Crystal; Symmetry; System; Method; Result
orthorhombic CuAu8Sn2; #71; -; r²SCAN; density of states at the Fermi level with spin-orbit coupling 0.31 per eV per atom
orthorhombic AuCuZn2; #59; -; r²SCAN; "electron-phonon coupling strength λ 0.376; electronic MFP λe (T = 300 K) 15.15 nm"
Sr2Ni2O5; Pbam; -; r²SCAN+U; "mass per unit volume 5.58 g/cm3; formation energy ΔEcp relative to the most competing phases 80 meV atom⁻¹; electronic density of states at the Fermi level N(EF) 0.27 per eV per atom"
tetragonal MgSc2Ru; #123; at the lattice parameters of MgSc2Zr; GGA-PBEsol; "density of electronic states g(E) within roughly 0.2 eV on either side of the Fermi level 0.541 states/eV per atom; average Fermi velocity 4.490 10⁵ m/s"